| Formula | Space group | System | Functional | Remark | Result | measured |
|---|---|---|---|---|---|---|
| ScSrAsH2 | Cmcm, orthorhombic | temperature: 300 K | DFT (r2SCAN) | - | lattice thermal conductivity within one 100 nm grain (a) 9.9 W/(m K); lattice thermal conductivity within one 100 nm grain (b) 4.3 W/(m K); lattice thermal conductivity within one 100 nm grain (c) 7.6 W/(m K) | - |
| NbTa2Se6H3 | Cm, monoclinic | - | rev-vdW-DF2 | - | formation energy -0.79 eV per atom | - |
| Ba2SrCa7Mg2 | I4mm | - | BEEF-vdW | - | formation energy 0.00 eV per atom | - |
| Cu2Ba3K2Sb2S10 | C2/m, monoclinic | electrons in the conduction band | HSE06 with spin–orbit coupling | - | Seebeck coefficient at 300 K (doping 1e+18 per cm³) -525 μV/K; Seebeck coefficient at 300 K (doping 1e+19 per cm³) -329 μV/K; Seebeck coefficient at 300 K (doping 1e+20 per cm³) -151 μV/K; Seebeck coefficient at 300 K (doping 1e+21 per cm³) -46 μV/K | - |
| Ba4FeNbO8 | P21/c | - | r2SCAN+U | - | electron mass (along b) 1.8 m_e; electron mass (at 2° from a) 26 m_e | - |
| Al4Cu2Ag | R-3m, rhombohedral | Hg substitutional on Al (Hg_Al) (next to 12 Al), 1-in-16 replacement | DFT-PBEsol | - | substitution energy 0.48 eV | - |
| paratellurite (TeO2) | - | - | BLYP | - | formation energy -0.94 eV per atom | formation enthalpy = -77.75 kcal/mol, or -1.124 eV/atom (298 K) |
| C3H3F3N4 | P21/c, monoclinic | - | r2SCAN+rVV10 | - | electrons per atom (filled shells, F 2p) 5.2; band centre from the valence band top (filled shells, F 2p) -6.23 eV | - |
| ZrEuF7 | P21, monoclinic | - | DFT (r2SCAN) | - | calculated band gap 0.90 eV | - |
| Cs2SrBr4 | Cmce | - | r2SCAN+rVV10 | - | energy above hull 39 meV/atom; cohesive energy 3.54 eV/atom; density 3.64 g/cm³ | - |
| Al2AgSr | R3m, rhombohedral | - | DFT (r2SCAN) | - | field gradient Vzz (Sr) -2.73 ×10²¹ V/m²; field gradient's asymmetry (Sr) 0.00; quadrupole coupling size (Sr) 20.2 MHz; highest NQR line (Sr) 3.36 MHz; field gradient Vzz (Ag) 9.04 ×10²¹ V/m²; field gradient's asymmetry (Ag) 0.00 | - |
| Sn2Al3PdY3 | P-62m, hexagonal | - | DFT (r2SCAN) | - | elastic constant (C11) 119 GPa; elastic constant (C12) 56.9 GPa; elastic constant (C13) 56.2 GPa; elastic constant (C33) 159 GPa; elastic constant (C44) 73.8 GPa | - |
| Mo2WNb | F-43m, cubic | - | DFT (r2SCAN) | - | unscreened plasma energy of free electrons 7.37 eV; lowest plasmon 11.54 eV; plasmonic quality −ε1/ε2 at 633 nm 0.11; sunlight absorbed by an opaque piece 33 %; daylight through a 10 nm film 16 %; mean interband ε2 from 800 to 2500 nm 38 | - |
| GaAg3Pd4 | I4/mmm, tetragonal | - | HSEsol | - | density of states within about 0.2 eV of the Fermi level 0.210 states/eV per atom | - |
| ZnGeAs2 | R3m, rhombohedral | - | hybrid DFT (HSE06) | doubtful: it includes the strain energy of another functional's geometry | energy relative to the I-42d structure 82.26 meV/atom | - |
| Ni3Ge | Fm-3m, cubic | - | MN15-L | - | density of states within about 0.2 eV of the Fermi level 0.645 states/eV per atom; mean Fermi velocity 4.804 10⁵ m/s | - |